At the DFT (PBE) level, IrGa (P2_13) shows a unit cell volume (8 atoms) of 118.0 Å³.